Computed values

- barium hafnium sulfide (#167): r²SCAN+D3(BJ)-ATM unit cell volume (hexagonal axes, Z = 6) 733.1 Å³
- CaPt2Al5 (Immm): r2SCAN volume of the conventional unit cell 292.0 Å³, number of atoms in the cell 16
- C$_6$H$_7$FO$_3$ (#1): r²SCAN+D3(BJ) volume of the unit cell 137.4 Å³, number of atoms in the cell 17
- Au4Al3 (I4/mmm): PET-OMat-S (machine-learned potential) conventional cell volume (Z = 2) 236.9 Å³
- TiHf6Zr2 (Amm2): OFR2 cell volume 380.8 Å³, number of formula units Z 2, volume per atom 21.15 Å³
- ZnGa2PbN4 (Pmm2): r2SCAN unit cell volume 103.6 Å³, number of formula units Z 1, volume per atom 12.95 Å³
- SrYAu$_2$Ga$_4$ (#38): r2SCAN unit-cell volume (16 atoms) 320.6 Å³
- Ba$_3$In$_2$O$_3$Te$_3$ (#44): r2SCAN unit cell volume (Z = 2) 645.8 Å³, volume per atom 29.36 Å³
- CaEu$_4$Br$_4$F$_6$ (#164): r2SCAN cell volume 350.9 Å³, number of atoms in the cell 15
- KTi4O4N2 (#11): r2SCAN unit cell volume 270.8 Å³, number of formula units Z 2
- cadmium telluride (#160): MS-B86bl conventional cell volume (hexagonal axes) 854.2 Å³, number of formula units Z 12, volume per atom 35.59 Å³
- HfTi$_3$AuZn (#8): PBEsol unit cell volume 203.5 Å³, number of atoms in the cell 12
- Rb$_2$ZrBr$_6$ (#225): PBEsol cell volume 1196 Å³, number of atoms in the cell 36, volume per atom 33.22 Å³
- Hf$_2$IrPt (#63): r2SCAN unit cell volume (16 atoms) 293.0 Å³
- AgCu$_2$Sb (#216): SCAN volume of the unit cell 262.2 Å³, number of atoms in the cell 16
- CaIrSn (#62): r2SCAN volume of the unit cell 263.0 Å³, number of atoms in the cell 12
- SiGeO4 (C2): r2SCAN unit cell volume 494.7 Å³, number of atoms in the cell 36, volume per atom 13.74 Å³
- Ruddlesden–Popper Ba$_3$Zr$_2$O$_7$: r2SCAN volume of the unit cell 386.2 Å³, number of atoms in the cell 24
- K2NiF4-type rubidium tetrafluorozincate: HSE06 conventional cell volume 239.8 Å³, number of formula units Z 2
- potassium tritelluride (#62): r2SCAN unit cell volume (Z = 4) 765.4 Å³
- wurtzite indium(III) arsenide: PBE volume of the conventional unit cell (Z = 2) 118.6 Å³
- SrCuSi (#187): HSE06 unit cell volume (3 atoms) 68.69 Å³
- Cu$_3$Sb$_4$Se$_8$ (#6): PBE cell volume V 385.7 Å³, number of formula units Z 1, volume per atom 25.71 Å³
- ScIn(PO$_4$)$_2$ (#119): HSE06 unit cell volume (Z = 2) 258.2 Å³, volume per atom 10.76 Å³